* CsLiMgS2 in I-4m2, No. 119: r²SCAN + SOC electronic band gap at the r2SCAN+SOC level 3.78 eV
* F5H3NP in P2_1/c, No. 14: r²SCAN + SOC electronic band gap at the r2SCAN+SOC level 8.63 eV